Simulation summary

## monoclinic Cu1 Mn1 O7 P2 (C2)
r2SCAN+U results
rate of change of the band gap with pressure: -8.4 meV/GPa
calculated change in band gap per unit volumetric strain: 0.92 eV
calculated direct band gap deformation potential ∂Eg,dir/∂ln V: 0.82 eV
logarithmic volume derivative of the magnetic moment: 0.12
bulk modulus: 110 GPa

## trigonal Ba1 Ge1 O6 W1 (P-31c)
r²SCAN results
rate of change of the band gap with pressure: 2.7 meV/GPa
calculated change in band gap per unit volumetric strain: -0.25 eV
calculated direct band gap deformation potential ∂Eg,dir/∂ln V: -0.25 eV
bulk modulus: 94.8 GPa